Simulation summary

## tetragonal Na2SO4 in I-42m, #121
DFT-r2SCAN results
total magnetic moment: 0.00 μB/formula unit